Calculated properties

When a native Ba interstitial (Ba_i) in BaZrF6 in Cmme (growth conditions giving the lowest defect formation energy) is calculated with r2SCAN with HSE06 band edges (remark: further charges may be stable), the formation energy in the +2 charge state with the Fermi level at the valence band maximum is -8.92 eV, the formation energy in the +1 charge state with the Fermi level at the valence band maximum is -1.63 eV and the formation energy in the 0 charge state with the Fermi level at the valence band maximum is 6.04 eV.
We ran r2SCAN+rVV10 with HSE06 band edges on interstitial Be in CdBeTe2 in I-42d (in the growth that favours it most) (remark: further charges may be stable) and found that its formation energy in the -4 charge state with the Fermi level at the valence band maximum is 13.79 eV.
We ran r2SCAN with HSE06 band edges on Sn substituting for As (Sn_As) in FeSi4As4 in P1 (Wyckoff site 1a, (x, y, z) = (0.33, 0.23, 0.77), atomic chemical potentials minimizing the defect formation energy) and found that its formation energy in the 0 charge state with the Fermi level at the valence band maximum is 1.53 eV and its formation energy in the -1 charge state with the Fermi level at the valence band maximum is 2.48 eV.
When an Y antisite on the Sr site (Y_Sr) in SrY2Si3O10 in P-1 (growth conditions giving the lowest defect formation energy) is calculated with r2SCAN with HSE06 band edges, the formation energy in the +1 charge state with the Fermi level at the valence band maximum is -3.91 eV, the formation energy in the -1 charge state with the Fermi level at the valence band maximum is 8.19 eV, the formation energy in the -2 charge state with the Fermi level at the valence band maximum is 14.80 eV and the formation energy in the -3 charge state with the Fermi level at the valence band maximum is 21.56 eV.
We ran r2SCAN+rVV10 with HSE06 band edges on O substituting for Sb (O_Sb) in ordered Ga0.5Al0.5Sb in R3m (Wyckoff site 3a, (x, y, z) = (0, 0, 0.12), atomic chemical potentials minimizing the defect formation energy) (remark: further charges may be stable) and found that its formation energy in the +1 charge state with the Fermi level at the valence band maximum is 2.80 eV, its formation energy in the 0 charge state with the Fermi level at the valence band maximum is 3.36 eV, its formation energy in the -1 charge state with the Fermi level at the valence band maximum is 3.77 eV, its formation energy in the -2 charge state with the Fermi level at the valence band maximum is 5.29 eV and its formation energy in the -3 charge state with the Fermi level at the valence band maximum is 6.68 eV.
We ran r2SCAN+rVV10 with HSE06 band edges on the Ba vacancy (V_Ba) in BaGa2Se4 in Cccm (growth conditions giving the lowest defect formation energy) (remark: further charges may be stable) and found that its formation energy in the 0 charge state with the Fermi level at the valence band maximum is 2.47 eV, its formation energy in the -1 charge state with the Fermi level at the valence band maximum is 2.92 eV and its formation energy in the -2 charge state with the Fermi level at the valence band maximum is 3.81 eV.
We ran r2SCAN with HSE06 band edges on a native Ti interstitial (Ti_i) in n = 2 Ruddlesden–Popper Sr3Ti2O7 (growth conditions giving the lowest defect formation energy) (remark: further charges may be stable) and found that its formation energy in the +4 charge state with the Fermi level at the valence band maximum is -10.39 eV, its formation energy in the +3 charge state with the Fermi level at the valence band maximum is -6.97 eV and its formation energy in the +2 charge state with the Fermi level at the valence band maximum is -3.54 eV.
When Pr substituting for Ca (Pr_Ca) in Ca2Sb2S5 in P2_1/c (Wyckoff position 4e (0.33, 0.23, 0.17), at the chemical potential limit most favorable to the defect) is calculated with r2SCAN+rVV10 with HSE06 band edges (remark: further charges may be stable), the formation energy in the +1 charge state with the Fermi level at the valence band maximum is -0.82 eV, the formation energy in the 0 charge state with the Fermi level at the valence band maximum is 1.01 eV and the formation energy in the -1 charge state with the Fermi level at the valence band maximum is 3.25 eV.
We ran r2SCAN with HSE06 band edges on N substituting for S (N_S) in RbBS3 in P2_1/c (Wyckoff position 4e (0.06, 0.7, 0.87), at the chemical potential limit most favorable to the defect) and found that its formation energy in the +1 charge state with the Fermi level at the valence band maximum is 2.19 eV, its formation energy in the 0 charge state with the Fermi level at the valence band maximum is 2.66 eV and its formation energy in the -1 charge state with the Fermi level at the valence band maximum is 4.01 eV.
We ran r2SCAN+rVV10 with HSE06 band edges on F substituting for Te (F_Te) in MgCdTeSe in R3m (growth conditions giving the lowest defect formation energy) and found that its formation energy in the +1 charge state with the Fermi level at the valence band maximum is 1.17 eV, its formation energy in the 0 charge state with the Fermi level at the valence band maximum is 2.25 eV, its formation energy in the -1 charge state with the Fermi level at the valence band maximum is 2.83 eV and its formation energy in the -2 charge state with the Fermi level at the valence band maximum is 5.24 eV.
When the P vacancy (V_P) in Cu4SnP10 in R3m (9b site (0.17, 0.83, 0.33), under growth conditions most favorable to the defect) is calculated with r2SCAN with HSE06 band edges, the formation energy in the +1 charge state with the Fermi level at the valence band maximum is 1.12 eV, the formation energy in the 0 charge state with the Fermi level at the valence band maximum is 1.98 eV, the formation energy in the -1 charge state with the Fermi level at the valence band maximum is 2.97 eV, the formation energy in the -2 charge state with the Fermi level at the valence band maximum is 4.15 eV and the formation energy in the -3 charge state with the Fermi level at the valence band maximum is 5.84 eV.
We ran r2SCAN+rVV10 with HSE06 band edges on a native S interstitial (S_i) in ZrS2 in R-3m (growth conditions giving the lowest defect formation energy) (remark: further charges may be stable) and found that its formation energy in the 0 charge state with the Fermi level at the valence band maximum is 1.27 eV, its formation energy in the -1 charge state with the Fermi level at the valence band maximum is 3.47 eV and its formation energy in the -2 charge state with the Fermi level at the valence band maximum is 4.45 eV.
We ran r2SCAN+rVV10 with HSE06 band edges on interstitial Mo in WMoS4 in Cmm2 (in the growth that favours it most) and found that its formation energy in the -3 charge state with the Fermi level at the valence band maximum is 8.99 eV.
When an Y antisite on the Zn site (Y_Zn) in Y2ZnS4 in Pnma (growth conditions giving the lowest defect formation energy) is calculated with r2SCAN with HSE06 band edges, the formation energy in the +1 charge state with the Fermi level at the valence band maximum is -1.09 eV.
When a Te antisite on the Zn site (Te_Zn) in HgZn2Te3 in Cc (Wyckoff site 4a, (x, y, z) = (0.0, 0.42, 0.0), atomic chemical potentials minimizing the defect formation energy) is calculated with r2SCAN+rVV10 with HSE06 band edges, the formation energy in the +2 charge state with the Fermi level at the valence band maximum is 1.23 eV, the formation energy in the +1 charge state with the Fermi level at the valence band maximum is 1.37 eV, the formation energy in the 0 charge state with the Fermi level at the valence band maximum is 1.86 eV, the formation energy in the -1 charge state with the Fermi level at the valence band maximum is 3.08 eV and the formation energy in the -2 charge state with the Fermi level at the valence band maximum is 3.99 eV.
When Ho substituting for Mg (Ho_Mg) in rutile MgF2 in P4_2/mnm (growth conditions giving the lowest defect formation energy) is calculated with r2SCAN with HSE06 band edges (remark: further charges may be stable), the formation energy in the +1 charge state with the Fermi level at the valence band maximum is -5.74 eV.
When In vacancy in Cu2InGaTe2Se2 in C2 (in the growth that favours it most) is calculated with r2SCAN+rVV10 with HSE06 band edges, the formation energy in the +1 charge state with the Fermi level at the valence band maximum is 2.55 eV, the formation energy in the 0 charge state with the Fermi level at the valence band maximum is 2.13 eV, the formation energy in the -1 charge state with the Fermi level at the valence band maximum is 2.16 eV, the formation energy in the -2 charge state with the Fermi level at the valence band maximum is 2.46 eV and the formation energy in the -3 charge state with the Fermi level at the valence band maximum is 3.11 eV.
We ran r2SCAN with HSE06 band edges on the O vacancy (V_O) in La2MoO6 in I4_1/acd (Wyckoff position 16e (0.24, 0, 0.25), at the chemical potential limit most favorable to the defect) (remark: further charges may be stable) and found that its formation energy in the +2 charge state with the Fermi level at the valence band maximum is -4.17 eV and its formation energy in the +1 charge state with the Fermi level at the valence band maximum is -1.33 eV.
We ran r2SCAN with HSE06 band edges on N substituting for Si (N_Si) in SiB3 in Imma (8i site at (0.23, 0.25, 0.56), under the growth conditions most favorable for the defect) (remark: further charges may be stable) and found that its formation energy in the +1 charge state with the Fermi level at the valence band maximum is 3.97 eV, its formation energy in the 0 charge state with the Fermi level at the valence band maximum is 3.47 eV and its formation energy in the -1 charge state with the Fermi level at the valence band maximum is 4.71 eV.